DFT results

Mg₂Pd₈Sb (C2/m)
functional: DFT-r2SCAN
absolute value of the nuclear quadrupole coupling constant of antimony: 117 MHz
position of the highest-frequency peak in the antimony NQR spectrum: 34.5 MHz

AlN (F-43m)
functional: DFT-r2SCAN
density: 3.26 g/cm3
cohesive energy of the solid: 5.80 eV/atom
expt.: AlN (P63mc): cohesive energy 5.76 eV per atom (heats of formation); AlN (hexagonal, P63mc): density 3.2 g/cm³